DFT results

| formula | space group | theory | energy of mixing from AlSb and InSb in the F-43m structure [meV/atom] |
|---|---|---|---|
| ordered Al<sub>0.25</sub>In<sub>0.75</sub>Sb | P-43m | LDA | 5.681 |